Computed values

When rhombohedral KSr2InBr6 (R3) is calculated with GGA-PBEsol, the volume of the conventional unit cell (hexagonal axes, Z = 3) is 1125 Å³. When rhombohedral InAlMgO4 (R3m) is calculated with LDA, the volume of the conventional unit cell (hexagonal axes) is 230.8 Å³ and the number of formula units Z is 3. When orthorhombic ZnSe (Pmmn) is calculated with PET-OMat-S (machine-learned potential), the unit cell volume (Z = 6) is 310.2 Å³. We ran GGA-PBEsol on hexagonal Lu5Sn3 (P63/mcm) and found that its conventional cell volume (Z = 2) is 406.0 Å³. When cubic In2Ge (Fm-3m) is calculated with PET-OMAD-S (machine-learned potential), the unit-cell volume is 311.3 Å³ and the number of atoms in the cell is 12. We ran HSE on trigonal PdAuCuSn2 (P3m1) and found that its unit cell volume is 96.36 Å³ and its number of atoms in the cell is 5. When monoclinic Ga2AlP3 (Cc) is calculated with PET-OMat-S+D3(BJ) (machine-learned potential), the unit-cell volume is 484.8 Å³, the number of atoms in the cell is 24 and the volume per atom is 20.20 Å³. When VMn2 (P-3m1) is calculated with PET-OMat-S (machine-learned potential), the conventional cell volume (Z = 1) is 35.06 Å³. When monoclinic GeTa2O6 (C2/c) is calculated with r²SCAN+rVV10, the unit cell volume (Z = 4) is 447.8 Å³ and the volume per atom is 12.44 Å³. When monoclinic SrCaAu2Ga2 (C2/m) is calculated with SevenNet-0 (machine-learned potential), the conventional cell volume is 287.0 Å³ and the number of formula units Z is 2. We ran r²SCAN on trigonal K3YPu2O9 (P-3m1) and found that its unit-cell volume is 231.9 Å³ and its number of formula units Z is 1. We ran GGA-PBE on orthorhombic Mg5AlZn2 (Amm2) and found that its unit-cell volume (Z = 2) is 311.9 Å³. We ran HSE on rhombohedral Y7ScO12 (R-3) and found that its conventional cell volume (hexagonal axes, 60 atoms) is 865.8 Å³ and its volume per atom is 14.43 Å³. We ran GGA-PBE on MnHgSe2 (R3m) (remark: not the ground state) and found that its conventional cell volume (hexagonal axes, 12 atoms) is 336.0 Å³ and its volume per atom is 28.00 Å³. When Lu2ScS4 (Cm) is calculated with SevenNet-l3i5 (machine-learned potential), the volume of the unit cell is 309.9 Å³ and the number of atoms in the cell is 14. We ran MACE-MPA-0+D3(BJ) (machine-learned potential) on rhombohedral HgIn4As4Se (R3m) and found that its unit-cell volume (hexagonal axes) is 870.3 Å³ and its number of formula units Z is 3. When orthorhombic Rb2AgAuCl4 (Fmmm) is calculated with r²SCAN+rVV10, the unit cell volume is 915.2 Å³ and the number of formula units Z is 4. We ran r²SCAN on B2 NiAl (Pm-3m) and found that its conventional cell volume (2 atoms) is 23.42 Å³. We ran r²SCAN+rVV10 on triclinic Cu2Sn2O5 (P1) and found that its volume of the unit cell is 859.0 Å³ and its number of atoms in the cell is 72. We ran r²SCAN+rVV10 on AuRu11O48 (P1) and found that its unit-cell volume (Z = 1) is 891.6 Å³ and its volume per atom is 14.86 Å³. When trigonal Ti5NbC3 (P31m) is calculated with PET-OMAD-S (machine-learned potential), the volume of the conventional unit cell is 117.8 Å³, the number of formula units Z is 1 and the volume per atom is 13.09 Å³. When monoclinic In3Al3P4As2 (Cm) is calculated with MACE-MPA-0+D3(BJ) (machine-learned potential), the volume of the unit cell (Z = 2) is 568.6 Å³. We ran r²SCAN on monoclinic W3Ge2 (C2/m) and found that its unit cell volume (160 atoms) is 3019 Å³ and its volume per atom is 18.87 Å³. When Sc3AsS2 (Immm) is calculated with r²SCAN, the cell volume (Z = 2) is 224.3 Å³. We ran PET-OMAD-S (machine-learned potential) on orthorhombic AgHg2GaS4 (Pmn21) and found that its unit-cell volume is 369.0 Å³ and its number of atoms in the cell is 16. When scheelite-type CaWO4 is calculated with GGA-PBEsol, the volume of the unit cell is 307.0 Å³, the number of formula units Z is 4 and the volume per atom is 12.79 Å³. When tetragonal BiMnCrO6 (P42nm) is calculated with r²SCAN+U, the unit cell volume (18 atoms) is 196.4 Å³. We ran GGA-PBEsol on rhombohedral MnCo4Ga3 (R-3m) and found that its conventional cell volume (hexagonal axes, Z = 3) is 272.6 Å³. We ran r²SCAN on trigonal GaAl5SbAs5 (P3m1) and found that its cell volume (12 atoms) is 286.9 Å³ and its volume per atom is 23.91 Å³. When monoclinic AgK2Rb2F5 (C2/m) is calculated with r²SCAN, the conventional cell volume (Z = 2) is 382.2 Å³. When cubic PbTiO3 (Pm-3m) is calculated with AM05, the unit cell volume is 60.13 Å³, the number of formula units Z is 1 and the volume per atom is 12.03 Å³. We ran r²SCAN+D4 on orthorhombic SbAsCl2F6 (Pmmn) and found that its cell volume is 373.4 Å³, its number of formula units Z is 2 and its volume per atom is 18.67 Å³.